Within PET-OMat-S (machine-learned potential), Ni5MgAs (space group P4/mmm) is found to have a cell volume (7 atoms) of 88.53 Å³.

Within r²SCAN, Ni1 O1 (space group P42/mmc) is found to have a cell volume of 38.59 Å³ and a number of atoms in the cell of 4.